Simulation summary

BiMnO<sub>4</sub>B (Pnma, orthorhombic) by r2SCAN+U → shear modulus μ 25 GPa, modulus of elasticity in tension 67 GPa
AlPdTh (P-62m, hexagonal) by r²SCAN → shear modulus μ 41.9 GPa, modulus of elasticity in tension 112 GPa, lateral contraction ratio ν 0.33, theoretical density 9.46 g/cm3, bulk modulus (K) 108 GPa, universal elastic anisotropy (A<sub>U</sub>) 0.43
PtNiBa<sub>2</sub>O<sub>6</sub> (Fm-3m, cubic) by r2SCAN+U → shear modulus μ 71.0 GPa, modulus of elasticity in tension 182 GPa, lateral contraction ratio ν 0.28, theoretical density 7.90 g/cm3, bulk modulus (K) 140 GPa, universal elastic anisotropy (A<sub>U</sub>) 0.13
ZnAgZrMg (F-43m, cubic) by r²SCAN → shear modulus μ 42.1 GPa, modulus of elasticity in tension 110 GPa, lateral contraction ratio ν 0.31, theoretical density 6.57 g/cm3, bulk modulus (K) 95.8 GPa, universal elastic anisotropy (A<sub>U</sub>) 1.4
Sn<sub>2</sub>In<sub>4</sub>Hg<sub>2</sub>Mn (P2/m, monoclinic) by r²SCAN → shear modulus μ 16 GPa, modulus of elasticity in tension 44 GPa
AuIrBa<sub>2</sub> (P2<sub>1</sub>/m, monoclinic) by r²SCAN → shear modulus μ 15.8 GPa, modulus of elasticity in tension 41.6 GPa, lateral contraction ratio ν 0.32, theoretical density 8.46 g/cm3, bulk modulus (K) 35.1 GPa, universal elastic anisotropy (A<sub>U</sub>) 0.96
SnNiCe (P6<sub>3</sub>/mmc, hexagonal) by r²SCAN → shear modulus μ 28.8 GPa, modulus of elasticity in tension 76.3 GPa, lateral contraction ratio ν 0.33, theoretical density 7.80 g/cm3, bulk modulus (K) 65.1 GPa, universal elastic anisotropy (A<sub>U</sub>) 1.2
B2 ZnEr (Pm-3m, cubic) by r²SCAN → shear modulus μ 39.4 GPa, modulus of elasticity in tension 99.6 GPa, lateral contraction ratio ν 0.27, theoretical density 8.94 g/cm3, bulk modulus (K) 70.6 GPa, universal elastic anisotropy (A<sub>U</sub>) 0.71
CdAgCaO<sub>3</sub> (P-1, triclinic) by r²SCAN → shear modulus μ 44 GPa, modulus of elasticity in tension 116 GPa
TaMnCu<sub>6</sub>S<sub>8</sub> (F-43m, cubic) by r²SCAN → shear modulus μ 25 GPa, modulus of elasticity in tension 64 GPa
Cu<sub>4</sub>Mg<sub>2</sub>Sr (I4/mcm, tetragonal) by r²SCAN → shear modulus μ 18.7 GPa, modulus of elasticity in tension 50.3 GPa, lateral contraction ratio ν 0.34, theoretical density 5.02 g/cm3, bulk modulus (K) 53.6 GPa, universal elastic anisotropy (A<sub>U</sub>) 0.38
InCuPt<sub>2</sub> (P4/mmm, tetragonal) by r²SCAN → shear modulus μ 68.3 GPa, modulus of elasticity in tension 183 GPa, lateral contraction ratio ν 0.34, theoretical density 15.3 g/cm3, bulk modulus (K) 190 GPa, universal elastic anisotropy (A<sub>U</sub>) 0.46
CrVO4-type VPO4 (Cmcm) by r2SCAN+U → shear modulus μ 69 GPa, modulus of elasticity in tension 173 GPa
Bi<sub>4</sub>Ga<sub>4</sub>CdS (R3m, rhombohedral) by r2SCAN+rVV10 → shear modulus μ 23.4 GPa, modulus of elasticity in tension 60.1 GPa, lateral contraction ratio ν 0.29, theoretical density 6.92 g/cm3, bulk modulus (K) 47.0 GPa, universal elastic anisotropy (A<sub>U</sub>) 0.69
GaScBa (P4/nmm, tetragonal) by r²SCAN → shear modulus μ 19.7 GPa, modulus of elasticity in tension 49.8 GPa, lateral contraction ratio ν 0.26, theoretical density 4.52 g/cm3, bulk modulus (K) 35.1 GPa, universal elastic anisotropy (A<sub>U</sub>) 0.82
TbCoGa₅ (P4/mmm) by r²SCAN → shear modulus μ 62.5 GPa, modulus of elasticity in tension 155 GPa, lateral contraction ratio ν 0.24, theoretical density 7.94 g/cm3, bulk modulus (K) 97.5 GPa, universal elastic anisotropy (A<sub>U</sub>) 0.07